Calculated properties

monoclinic MnTaO₄ (space group C2/m, monoclinic) | r²SCAN+U | average on-site force constant of Mn: 297 N/m | average on-site force constant of Ta: 576 N/m | average on-site force constant of O: 238 N/m
MgPdPt2O6 (space group Cmmm) | r2SCAN | average on-site force constant of Mg: 93 N/m | average on-site force constant of Pd: 418 N/m | average on-site force constant of Pt: 661 N/m | average on-site force constant of O: 284 N/m
triclinic La₂FeGeO₆ (space group P1̄, triclinic) | r²SCAN+U | average on-site force constant of La: 176 N/m | average on-site force constant of Fe: 185 N/m | average on-site force constant of Ge: 414 N/m | average on-site force constant of O: 175 N/m
monoclinic MnSn₂(BO₃)₂ (space group C2/m, monoclinic) | r²SCAN+U+rVV10 | average on-site force constant of Mn: 136 N/m | average on-site force constant of Sn: 157 N/m | average on-site force constant of B: 591 N/m | average on-site force constant of O: 296 N/m
CrGeSe3 (space group R-3) | r²SCAN+rVV10 | average on-site force constant of Cr: 157 N/m | average on-site force constant of Ge: 232 N/m | average on-site force constant of Se: 126 N/m
H2O (space group Cmc21) | r²SCAN+rVV10 | average on-site force constant of H: 245 N/m | average on-site force constant of O: 530 N/m
monoclinic NaCl·2H₂O (space group P2₁/c, monoclinic) | r²SCAN+rVV10 | average on-site force constant of Na: 57 N/m | average on-site force constant of O: 558 N/m | average on-site force constant of H: 272 N/m | average on-site force constant of Cl: 45 N/m
orthorhombic MgTa₂S₄ (space group Imm2, orthorhombic) | r2SCAN | average on-site force constant of Mg: 68 N/m | average on-site force constant of Ta: 335 N/m | average on-site force constant of S: 186 N/m
orthorhombic K₂LiCdCl₅ (space group Cmc2₁, orthorhombic) | r²SCAN+rVV10 | average on-site force constant of K: 36 N/m | average on-site force constant of Li: 48 N/m | average on-site force constant of Cd: 88 N/m | average on-site force constant of Cl: 53 N/m
monoclinic silver(I) oxalate (space group P2₁/c, monoclinic) | r2SCAN | average on-site force constant of Ag: 73 N/m | average on-site force constant of C: 830 N/m | average on-site force constant of O: 409 N/m
monoclinic Ac₂(CN₂)S₂ (space group C2/m, monoclinic) | r2SCAN | average on-site force constant of Ac: 133 N/m | average on-site force constant of C: 847 N/m | average on-site force constant of N: 466 N/m | average on-site force constant of S: 90 N/m
cubic cobalt indate (space group Fd3̄m, cubic) | r²SCAN+U | average on-site force constant of Co: 147 N/m | average on-site force constant of In: 286 N/m | average on-site force constant of O: 181 N/m
tetragonal ZrTaVO₆ (space group P4₂nm, tetragonal) | r²SCAN+U | average on-site force constant of Zr: 310 N/m | average on-site force constant of Ta: 424 N/m | average on-site force constant of V: 277 N/m | average on-site force constant of O: 208 N/m
diaspore-type gallium oxide hydroxide | r2SCAN | average on-site force constant of Ga: 289 N/m | average on-site force constant of O: 319 N/m | average on-site force constant of H: 222 N/m
orthorhombic Mg₂CdSeS₂ (space group Cmc2₁, orthorhombic) | r²SCAN+rVV10 | average on-site force constant of Mg: 110 N/m | average on-site force constant of Cd: 93 N/m | average on-site force constant of Se: 119 N/m | average on-site force constant of S: 127 N/m
tetragonal niobium(IV) oxide (space group I4₁/a, tetragonal) | r2SCAN | average on-site force constant of Nb: 396 N/m | average on-site force constant of O: 204 N/m
PrPtAl (space group Pnma) | r2SCAN | average on-site force constant of Pr: 109 N/m | average on-site force constant of Pt: 95 N/m | average on-site force constant of Al: 93 N/m
monoclinic aluminium monoselenide (space group C2/m, monoclinic) | r²SCAN+rVV10 | average on-site force constant of Al: 152 N/m | average on-site force constant of Se: 127 N/m
SrGa2S4 (space group Cccm) | r2SCAN | average on-site force constant of Sr: 59 N/m | average on-site force constant of Ga: 191 N/m | average on-site force constant of S: 135 N/m
rhombohedral sodium hexanitritorhodate(III) (space group R3̄m, rhombohedral) | r2SCAN | average on-site force constant of Na: 47 N/m | average on-site force constant of Rh: 496 N/m | average on-site force constant of N: 775 N/m | average on-site force constant of O: 395 N/m
Rb2MnS2 (space group Ibam) | r²SCAN+rVV10 | average on-site force constant of Rb: 34 N/m | average on-site force constant of Mn: 117 N/m | average on-site force constant of S: 87 N/m
orthorhombic AgP₂O₆ (space group Cmcm, orthorhombic) | r2SCAN | average on-site force constant of Ag: 181 N/m | average on-site force constant of P: 953 N/m | average on-site force constant of O: 371 N/m
Nb3Te (space group Pm-3n) | r2SCAN | average on-site force constant of Nb: 183 N/m | average on-site force constant of Te: 175 N/m
hexagonal Y₃MgAlS₇ (space group P6₃, hexagonal) | r2SCAN | average on-site force constant of Y: 115 N/m | average on-site force constant of Mg: 110 N/m | average on-site force constant of Al: 217 N/m | average on-site force constant of S: 125 N/m
rhombohedral BaSi(BO₃)₂ (space group R3̄, rhombohedral) | r2SCAN | average on-site force constant of Ba: 103 N/m | average on-site force constant of Si: 452 N/m | average on-site force constant of B: 633 N/m | average on-site force constant of O: 373 N/m
rhombohedral Rb₃Au₃Sb₂ (space group R3̄m, rhombohedral) | r²SCAN+rVV10 | average on-site force constant of Rb: 27 N/m | average on-site force constant of Au: 72 N/m | average on-site force constant of Sb: 119 N/m
rhombohedral Sr₆CdSn(BO₃)₆ (space group R3̄, rhombohedral) | r2SCAN | average on-site force constant of Sr: 115 N/m | average on-site force constant of Cd: 128 N/m | average on-site force constant of Sn: 471 N/m | average on-site force constant of B: 612 N/m | average on-site force constant of O: 303 N/m
cubic ZrFeIrAl (space group F4̄3m, cubic) | r2SCAN | average on-site force constant of Zr: 280 N/m | average on-site force constant of Fe: 154 N/m | average on-site force constant of Ir: 239 N/m | average on-site force constant of Al: 139 N/m
hexagonal La₃MgAlSe₇ (space group P6₃, hexagonal) | r²SCAN+rVV10 | average on-site force constant of La: 103 N/m | average on-site force constant of Mg: 78 N/m | average on-site force constant of Al: 179 N/m | average on-site force constant of Se: 101 N/m
orthorhombic Ca₃Sn₂O₇ (space group Cmc2₁, orthorhombic) | r2SCAN | average on-site force constant of Ca: 136 N/m | average on-site force constant of Sn: 428 N/m | average on-site force constant of O: 183 N/m
cubic BaCaAuBi (space group F4̄3m, cubic) | r²SCAN+rVV10 | average on-site force constant of Ba: 71 N/m | average on-site force constant of Ca: 36 N/m | average on-site force constant of Au: 12 N/m | average on-site force constant of Bi: 70 N/m
hexagonal LaAu₃(CN)₆·3H₂O (space group P6₃/mcm, hexagonal) | r²SCAN+rVV10 | average on-site force constant of La: 209 N/m | average on-site force constant of Au: 194 N/m | average on-site force constant of C: 722 N/m | average on-site force constant of O: 581 N/m | average on-site force constant of N: 640 N/m | average on-site force constant of H: 273 N/m